Calculated properties

Formula	Symmetry	Functional	Result
In3NbS2	P-6m2	r2SCAN, for the best-conducting or the mean polarisation	energy of the lowest plasmon for the best-conducting or the mean polarisation 9.51 eV
CdCrO3	#62	r2SCAN+U	calculated least direct gap 0.62 eV